Compound; Method; Remark; Result
a-Hf26.1Al8.7O65.2; r²SCAN+rVV10; a learned potential made the glass; "mean Born charge (Al) 3.04 e; mean Born charge (Hf) 4.84 e; mean Born charge (O) -2.34 e"
a-Zn27.7Sn14.9O57.4; r²SCAN+rVV10; a learned potential made the glass; "mean Born charge (O) -2.07 e; mean Born charge (Sn) 3.98 e; mean Born charge (Zn) 2.17 e"